Calculated properties

Within r2SCAN+rVV10, LuAlO3 [R3c] is found to have a unit-cell volume (hexagonal axes, 30 atoms) of 296.4 Å³ and a volume per atom of 9.880 Å³.
Rb2MnBr5 (rubidium manganese bromide) [P4/mmm, tetragonal] was studied in r2SCAN+U, where its unit cell volume equals 289.4 Å³ and its number of atoms in the cell equals 8.
Sc4Au3In intermetallic [R-3m, rhombohedral] was studied in PET-MAD-S 1.6 (machine-learned potential), where its volume of the conventional unit cell (hexagonal axes, Z = 3) equals 483.4 Å³.
La2RuAlO6 (lanthanum ruthenium aluminum oxide) [R-3, rhombohedral] was studied in SevenNet-l3i5 (machine-learned potential), where its cell volume V (hexagonal axes, Z = 3) equals 359.3 Å³.
Within rev-vdW-DF2, AgZnSn intermetallic [F-43m, cubic] is found to have a cell volume V of 259.9 Å³ and a number of atoms in the cell of 12.
Ca3NP [P63/mmc, hexagonal] was studied in r2SCAN+D4+SOC, where its unit cell volume equals 209.7 Å³, its number of atoms in the cell equals 10 and its volume per atom equals 20.97 Å³.
BaIrAl2 intermetallic [R-3m, rhombohedral] was studied in r2SCAN, where its unit cell volume (hexagonal axes, 12 atoms) equals 293.9 Å³.
RbKH4N2 [Pm] was studied in LDA, where its unit cell volume equals 101.3 Å³ and its number of atoms in the cell equals 8.
ThCoBeGa2 intermetallic [I4mm, tetragonal] was studied in r2SCAN, where its volume of the unit cell (10 atoms) equals 167.0 Å³.
GeSiW [I4mm, tetragonal] was studied in PBEsol, where its volume of the conventional unit cell equals 84.73 Å³ and its number of formula units Z equals 2.
Al4Hf3C6 (aluminum hafnium carbide) [R-3m, rhombohedral] was studied in PET-OMat-S (machine-learned potential), where its volume of the unit cell (hexagonal axes) equals 468.4 Å³ and its number of formula units Z equals 3.
Ni2Si3 [P-3m1] was studied in SevenNet-l3i5 (machine-learned potential), where its conventional cell volume (Z = 1) equals 61.21 Å³ and its volume per atom equals 12.24 Å³.